tetragonal LaCo$_2$Ga$_2$ in I4/mmm by WC → density of states within about 0.2 eV of the Fermi energy 0.557 states/eV per atom
triclinic C$_{10}$H$_8$N$_{14}$Zn in P-1 by r2SCAN+rVV10 → hole eff. mass (2° from a) 9.0 m_e